Computed values

formula & theory & remark & electron barrier height [eV] & hole barrier height [eV] \\
\hline
Fm-3m Co2MnGe(100) on Pbca PdS2(001) & r2SCAN+rVV10 with HSE06 band edges & this method failed a lab check: a barrier's change between two metals on one substrate & 0.456 & 0.450 \\